DFT results

Formula & Symmetry & Theory & Energy separation ΔE to the next valence band [eV] \\
\hline
GaNaSi₂O₆ clinopyroxene & - & r2SCAN meta-GGA & 0.05 \\
C₂₄H₂₀I₂N₄O₁₀ & P1̄ & r2SCAN+rVV10 & 0.73 \\
RbB3H8 & Cmcm & r2SCAN meta-GGA & 0.00 \\
KAgYCl5 & C2/c & r2SCAN+rVV10 & 0.00 \\
C₉H₇FeO₄ & P1̄ & r2SCAN+rVV10 & 0.46 \\
CdCu₂GeSe₂S₂ & Fmm2 & r2SCAN meta-GGA & 0.00 \\
AgTl₂CsBr₄ & Cmcm & r2SCAN+rVV10 & 0.13 \\
C14H12S6 & C2/c & r2SCAN+rVV10 & 0.00 \\
C₁₀H₁₄ClN₃O₂ & Cc & r2SCAN+rVV10 & 0.00 \\
NbGaMg₂N₄ & Pmn2₁ & r2SCAN meta-GGA & 0.00 \\
K₂SHI & P2₁/m & r2SCAN+rVV10 & 0.01 \\
Sc3RhS6 & R-3 & r2SCAN meta-GGA & 0.26 \\